- Ta-Nb-Ni compound Ta2Nb5Ni6 (No. 166): r²SCAN interband ε2 (3 eV) 19, interband ε2 (5 eV) 11
- Y2NiPtGa4 (Amm2): r²SCAN interband ε2 (0.5 eV) 38, interband ε2 (0.75 eV) 25, interband ε2 (1 eV) 20, interband ε2 (1.25 eV) 20, interband ε2 (1.5 eV) 26, interband ε2 (2 eV) 21
- Zr3NiIrPdAl3 (No. 174): r²SCAN interband ε2 (0.5 eV) 28, interband ε2 (0.75 eV) 23, interband ε2 (1 eV) 38, interband ε2 (1.25 eV) 42, interband ε2 (1.5 eV) 31, interband ε2 (2 eV) 26
- Ta-Nb-W-Mo compound TaNb3W2Mo6 (No. 71): r²SCAN interband ε2 (3 eV) 19, interband ε2 (5 eV) 22
- strontium cadmium germanide (SrCdGe) (No. 62): r²SCAN interband ε2 (0.5 eV) 5.9, interband ε2 (0.75 eV) 6.8, interband ε2 (1 eV) 9.6, interband ε2 (1.25 eV) 13, interband ε2 (1.5 eV) 19, interband ε2 (2 eV) 24
- PdCuZnIn (F-43m): r²SCAN interband ε2 (0.5 eV) 2.9, interband ε2 (0.75 eV) 1.0, interband ε2 (1 eV) 0.60, interband ε2 (1.25 eV) 0.42, interband ε2 (1.5 eV) 0.34, interband ε2 (2 eV) 0.74
- Ca2RuRhGe2 (P-4m2): r²SCAN interband ε2 (0.5 eV) 3.4, interband ε2 (0.75 eV) 2.5, interband ε2 (1 eV) 22, interband ε2 (1.25 eV) 27, interband ε2 (1.5 eV) 20, interband ε2 (2 eV) 17
- FeNi6Ag (P4/mmm): r²SCAN interband ε2 (3 eV) 10, interband ε2 (5 eV) 5.0